Computed values

Formula, Space group, Method, Result
KTi4GeO2Te2, Amm2, DFT-r2SCAN, cell volume 406.6 Å³; number of formula units Z 2; volume per atom 20.33 Å³
Zr2TaSn, Cmcm, DFT-HSE06, cell volume (Z = 4) 333.9 Å³